KCuB$_3$Se (I4/mmm); r2SCAN meta-GGA; crystal density 4.22 g/cm3; cohesion energy 4.62 eV/atom
Zn3In20SnO32 (P-43m); r2SCAN+rVV10; crystal density 6.81 g/cm3; energy relative to competing phases 91 meV atom⁻¹; cohesion energy 4.46 eV/atom; total DOS at the Fermi energy 0.08 per eV per atom
AgGeSbSe$_3$ (P2$_1$/c); r2SCAN meta-GGA; crystal density 5.67 g/cm3; energy relative to competing phases 53 meV atom⁻¹; cohesion energy 3.01 eV/atom
Sc$_2$PtGa$_2$ (P4/mbm); r2SCAN meta-GGA; crystal density 7.93 g/cm3